Simulation summary

With DFT-r2SCAN, we obtain for RbNaBi2O4 [C2] a mean atomic volume of 20.2 Å^3/atom.

With DFT-PBEsol, we obtain for rhombohedral β-CuCNS a strong-absorption onset (α = 10 μm⁻¹) of 3.212 eV, a reflectivity R(λ = 589 nm) of 20.19 %, a refractive index at a wavelength of 589 nm of 2.632, an absorption index k at 589 nm of 0.000, a refractive index at a wavelength of 193 nm of 1.894 and an absorption index k at 193 nm of 0.626.

With HSEsol, we obtain for Sn2Se3Te [P3m1] an electronic DOS in a window of about ±0.2 eV centered on the Fermi energy of 0.098 states/eV per atom.

With r2SCAN+rVV10, we obtain for P21/m Ir4Si5(001) on P63/m Nb3Se4(11-20) a separation work of 1.46 J/m^2, a minimum atom–atom distance between film and substrate of 2.47 Å and a contact potential difference Φ(film) − Φ(substrate) of -0.05 eV.

Calculations on RbK2PaI8 [P2/m] with r2SCAN+rVV10 yield an average net Bader charge per Rb atom of 0.84 e, an average net Bader charge per K atom of 0.82 e, an average net Bader charge per Pa atom of 2.15 e and an average net Bader charge per I atom of -0.58 e.

Calculations on CsLu2Cu3Se5 [Cmcm] with DFT-r2SCAN yield an effective mass of holes in the a direction of 0.59 m₀, an effective mass of holes in the c direction of 1.1 m₀ and a hole effective mass along the b axis of 2.1 m₀.

With DFT-r2SCAN, we obtain for Ta5MoMn4 [P4/mmm] a g(EF) of 0.52 per eV per atom.

With DFT-r2SCAN, we obtain for a neutral vacant Si site (site 6 of 6) in SnSi6 [C2/m] (42-atom simulation cell, Sn-rich chemical potentials) an energy of formation of 2.32 eV.